Computed values

* Ta4Ni3 in P6/mmm: r²SCAN+rVV10 cell volume V 100.9 Å³, number of atoms in the cell 7
* Tl2Cd3(CN2)4 in P-3m1: r²SCAN+rVV10 unit-cell volume 256.2 Å³, number of atoms in the cell 17
* Al3GaCdMgO8 in #160: MACE-MPA-0 (machine-learned potential) volume of the conventional unit cell (hexagonal axes) 443.2 Å³, number of formula units Z 3
* NiHoSi2 in #63: r²SCAN unit cell volume (16 atoms) 254.4 Å³
* Mn2Hf in #227: GGA-PBE cell volume V 339.6 Å³, number of formula units Z 8
* V2Ta3 in #139: HSE unit cell volume (10 atoms) 161.7 Å³
* Ni4Sc8InLi3 in #139: GGA-PBEsol volume of the unit cell (32 atoms) 588.2 Å³, volume per atom 18.38 Å³
* rhombohedral double perovskite BiBa2SbO6: GGA-PBEsol cell volume (hexagonal axes, 30 atoms) 466.5 Å³
* GaCuNb4C2 in #187: r²SCAN unit-cell volume 113.5 Å³, number of formula units Z 1
* AlZn2Ag9 in #123: r²SCAN volume of the conventional unit cell 198.5 Å³, number of atoms in the cell 12, volume per atom 16.54 Å³
* ordered Cd0.125Zn1.875NbN3 in #1: r²SCANh cell volume V 608.6 Å³, number of atoms in the cell 48
* Ta2Hf2C3 in #12: r²SCAN+SOC unit cell volume (14 atoms) 185.5 Å³, volume per atom 13.25 Å³
* Zr3GeO8 in #38: GGA-PBEsol cell volume V (Z = 2) 261.8 Å³, volume per atom 10.91 Å³
* Be12Ta in I4/mmm: r²SCAN cell volume V 224.2 Å³, number of formula units Z 2
* YSi2TaO8 in #119: MACE-MPA-0 (machine-learned potential) volume of the conventional unit cell (Z = 2) 274.1 Å³
* V2TiC2 in #71: MACE-MPA-0 (machine-learned potential) unit cell volume (10 atoms) 111.2 Å³
* VO2 in P-62c: r²SCAN+U unit-cell volume 348.3 Å³, number of atoms in the cell 18
* orthorhombic PtSi: GGA-PBE conventional cell volume 123.0 Å³, number of atoms in the cell 8, volume per atom 15.37 Å³
* Ta2Si in #140: GGA-PBEsol unit cell volume 190.0 Å³, number of formula units Z 4, volume per atom 15.83 Å³
* MoIn15O24 in #5: r²SCAN unit cell volume (80 atoms) 1047 Å³
* AgSc2F8 in #12: PET-MAD-S 1.6 (machine-learned potential) cell volume V (22 atoms) 278.8 Å³
* ordered Mo0.5W0.5Si2 in #65: GGA-PBEsol unit-cell volume (12 atoms) 160.0 Å³
* InGa2PSb2 in P3m1: PBE+D3 volume of the conventional unit cell 171.5 Å³, number of atoms in the cell 6, volume per atom 28.58 Å³
* BiTaO4 in Pnna: r²SCAN unit cell volume 332.9 Å³, number of atoms in the cell 24